## Al8SbAs7 (space group #216)
r2SCAN+rVV10 results
shear modulus μ: 43 GPa
Young's modulus: 107 GPa

## K2TiB2O6 (space group #166)
DFT-r2SCAN results
shear modulus μ: 43.4 GPa
Young's modulus: 112 GPa
transverse contraction ratio: 0.29
ρ_calc: 3.11 g cm⁻³
hydrostatic bulk modulus: 69.4 GPa
universal anisotropic index: 7.5

## AuPt2Sc4 (space group #166)
DFT-r2SCAN results
shear modulus μ: 27.4 GPa
Young's modulus: 75.9 GPa
transverse contraction ratio: 0.39
ρ_calc: 9.10 g cm⁻³
hydrostatic bulk modulus: 113 GPa
universal anisotropic index: 1.6

## AuPtTi2 (space group #123)
DFT-r2SCAN results
shear modulus μ: 75.5 GPa
Young's modulus: 198 GPa
transverse contraction ratio: 0.31
ρ_calc: 12.6 g cm⁻³
hydrostatic bulk modulus: 176 GPa
universal anisotropic index: 0.70